Computed values

compound	space group	method	ρ$_{ph}$(300 K) along the most conductive axis [uOhm cm]
Ti5Si3C	P63/mcm	r2SCAN	37.30
MgCuAl2	Cmcm	r2SCAN	5.26